r²SCAN+rVV10 predicts that ZnC₄N₂H₄I₂ (space group P2₁/m) has a distance to the next valence band of 0.00 eV.
DFT-r2SCAN gives AlTiTaO₆ (space group P3̄1c) a distance to the next valence band of 0.09 eV.
r²SCAN+rVV10 gives Tl₃InO₃ (space group P2₁/m) a distance to the next valence band of 0.00 eV.
DFT-r2SCAN gives BiTiSbO₆ (space group P312) a distance to the next valence band of 1.20 eV.
r²SCAN+rVV10 predicts that Cs₄Pb₃Cl₁₀ (space group I4/mmm) has a distance to the next valence band of 0.35 eV.
r²SCAN+rVV10 predicts that CsNaAg₂Se₂ (space group P3̄m1) has a distance to the next valence band of 0.00 eV.
DFT-r2SCAN gives MgZrIrAl (space group F-43m) a distance to the next valence band of 0.00 eV.
r²SCAN+rVV10 predicts that Bi2Po2Se (space group R-3m) has a distance to the next valence band of 0.58 eV.
DFT-r2SCAN predicts that Li2ZnN2H2 (space group Pbcn) has a distance to the next valence band of 0.23 eV.
r²SCAN+rVV10 gives CsAlP2SeS6 (space group C2) a distance to the next valence band of 0.11 eV.
DFT-r2SCAN predicts that SrTe₂O₆ (space group P312) has a distance to the next valence band of 1.82 eV.
DFT-r2SCAN predicts that Na₃AuO₂ (space group P4₂/mnm) has a distance to the next valence band of 0.00 eV.
DFT-r2SCAN gives CaPbLa₂O₆ (space group R3) a distance to the next valence band of 0.08 eV.
r²SCAN+rVV10 predicts that antimony trisulfide (space group C2/m) has a distance to the next valence band of 0.00 eV.
r²SCAN+rVV10 predicts that SrCaZnSb2 (space group Cmc21) has a distance to the next valence band of 0.07 eV.
DFT-r2SCAN gives LaRhZn₄ (space group F4̄3m) a distance to the next valence band of 1.44 eV.